Computed values

Within a photovoltaic cell's simulation (drift-diffusion, with HSE06's gap and AMSET on r2SCAN's bands), CuN2P (I-42d, No. 122) is found to have a cell efficiency under the laser at 405 nm of 0.00 %.